{"formula": "Ta3Mg", "sg": "P4/mmm, no. 123", "xc": "DFT (LDA)", "lowest optical-branch frequency at the BZ center (negative for an imaginary mode) [cm⁻¹]": 104.1}
{"formula": "Ba3As2P4O16", "sg": "C2/c, no. 15", "case": "substitutional Ge impurity at the As site (Ge_As)", "xc": "r2SCAN with HSE06 band edges", "(+1/-1) thermodynamic transition level above the valence band edge [eV]": 2.46, "(+1/-1) thermodynamic transition level below the conduction band edge [eV]": 3.71}
{"formula": "ordered PtIn0.5Al0.5", "sg": "P6_3/mmc, no. 194", "xc": "DFT-r2SCAN", "bare intraband plasma frequency ħω_p [eV]": 5.78, "minimum unscreened plasma energy over polarizations [eV]": 4.77, "lowest bulk plasmon energy [eV]": 15.57, "solar absorptance αs (opaque) [%]": 41, "daylight transmission at 10 nm thickness [%]": 24, "width of the hyperbolic frequency range [eV]": 0.00}
{"formula": "Cs2ZnBr4", "sg": "Pnma", "xc": "r2SCAN+rVV10", "average phonon frequency of the Cs atoms [cm⁻¹]": 50, "average phonon frequency of the Zn atoms [cm⁻¹]": 156, "average phonon frequency of the Br atoms [cm⁻¹]": 89}
{"formula": "Bi2MgRuO6", "sg": "P21/c", "xc": "DFT-r2SCAN", "K/G": 1.67, "longitudinal acoustic velocity [km/s]": 4.85, "vt [km/s]": 2.80, "average acoustic velocity [km/s]": 3.11, "TD [K]": 399, "minimum lattice thermal conductivity κ_min [W/m·K]": 1.1}
{"formula": "Pd3PtIn2", "sg": "Cmmm", "xc": "DFT-r2SCAN", "density of states at the Fermi energy including spin-orbit interaction [per eV per atom]": 0.32}
{"formula": "ordered Cr2Sn0.5Ge0.5C", "sg": "P-6m2, no. 187", "xc": "DFT-r2SCAN", "density of states at the Fermi energy including spin-orbit interaction [per eV per atom]": 0.49}
{"formula": "Au3In4", "sg": "C2/m, no. 12", "xc": "DFT-r2SCAN", "mean Bader basin volume V_Bader of Au [Å3]": 25.2, "mean Bader basin volume V_Bader of In [Å3]": 21.2}
{"formula": "Mg8VO9", "sg": "I4/mmm, no. 139", "xc": "DFT-r2SCAN", "K0 [GPa]": 170}
{"formula": "MnCo2Ni2", "sg": "C2/m, no. 12", "xc": "DFT-PBEsol", "remark": "doubtful: the cell and its end members may not have kept one structure", "formation energy referenced to the I4/m phases of MnNi4 and MnCo4 [meV atom⁻¹]": 36.28}
{"formula": "Cu5Au4Zn", "sg": "C2/m, no. 12", "xc": "DFT-r2SCAN", "bare intraband plasma frequency ħω_p [eV]": 7.73, "minimum unscreened plasma energy over polarizations [eV]": 7.41, "plasmonic quality factor −ε1/ε2 at 633 nm": 1.8, "solar absorptance αs (opaque) [%]": 21, "daylight transmission at 10 nm thickness [%]": 44, "width of the hyperbolic frequency range [eV]": 0.00}
{"formula": "Ta4C3N", "sg": "Pm-3m, no. 221", "case": "(100) slab, top layer Ta2CN, then Ta2C2", "xc": "DFT-r2SCAN", "E_vac − EF [eV]": 3.49}
{"formula": "β-bismuth(I) iodide", "xc": "r2SCAN+rVV10", "K/G": 2.15, "longitudinal acoustic velocity [km/s]": 1.96, "vt [km/s]": 1.05, "average acoustic velocity [km/s]": 1.17, "TD [K]": 102, "minimum lattice thermal conductivity κ_min [W/m·K]": 0.19}
{"formula": "CuNi2(PO4)2", "sg": "P2_1/c, no. 14", "xc": "r2SCAN+U", "P–O nearest-neighbor distance [Å]": 1.52, "Cu–O nearest-neighbor distance [Å]": 1.94, "Ni–O nearest-neighbor distance [Å]": 2.02}
{"formula": "ordered Sr0.25Ca0.75HfO3", "sg": "Pm, no. 6", "case": "substitutional N impurity at the O site (N_O), 2c position, (x, y, z) = (0.69, 0.31, 0.66)", "xc": "r2SCAN with HSE06 band edges", "remark": "further charges may be stable", "(0/-1) thermodynamic transition level above the valence band edge [eV]": 2.26, "(0/-1) thermodynamic transition level below the conduction band edge [eV]": 3.81}
{"formula": "epsilon′-iron(I) hydride", "xc": "DFT-r2SCAN", "mean Bader basin volume V_Bader of Fe [Å3]": 10.1, "mean Bader basin volume V_Bader of H [Å3]": 3.6}